DFT results

Within r2SCAN, MoVW$_{2}$ (F$\bar{4}$3m) is found to have a shear modulus G of 121 GPa, a Young's modulus of 317 GPa, a Poisson ratio of 0.31, a mass per unit volume of 14.1 g/cm^3, a K of 279 GPa and an A$_{U}$ of 0.21.

CuHfInPd (F$\bar{4}$3m) was studied in r2SCAN+rVV10, where its shear modulus G equals 45 GPa and its Young's modulus equals 124 GPa.

HN$_{2}$Zr$_{4}$ (C2/m) was studied in r2SCAN, where its shear modulus G equals 112 GPa and its Young's modulus equals 277 GPa.

Within r2SCAN, Al$_{5}$CuFe$_{4}$ (P4/mmm) is found to have a shear modulus G of 91.1 GPa, a Young's modulus of 219 GPa, a Poisson ratio of 0.20, a mass per unit volume of 5.66 g/cm^3, a K of 122 GPa and an A$_{U}$ of 0.94.

Within r2SCAN, AsO$_{5}$P (C2/c) is found to have a shear modulus G of 80.0 GPa, a Young's modulus of 200 GPa, a Poisson ratio of 0.25, a mass per unit volume of 4.15 g/cm^3, a K of 130 GPa and an A$_{U}$ of 1.3.

V7P4 (C2/m) was studied in r2SCAN, where its shear modulus G equals 125 GPa, its Young's modulus equals 313 GPa, its Poisson ratio equals 0.25, its mass per unit volume equals 5.74 g/cm^3, its K equals 211 GPa and its A$_{U}$ equals 0.11.

Within r2SCAN, AgAu$_{2}$Ga (P4/mmm) is found to have a shear modulus G of 9.0 GPa, a Young's modulus of 26.2 GPa, a Poisson ratio of 0.46, a mass per unit volume of 13.9 g/cm^3, a K of 116 GPa and an A$_{U}$ of 4.9.

Experiment gives FePO4·2H2O (P21/c) a density of 2.74 g/cm³ (phosphosiderite). Within r2SCAN+U, FePO4·2H2O (P21/c) is found to have a shear modulus G of 36.1 GPa, a Young's modulus of 91.9 GPa, a Poisson ratio of 0.27, a mass per unit volume of 2.73 g/cm^3, a K of 64.6 GPa and an A$_{U}$ of 0.64.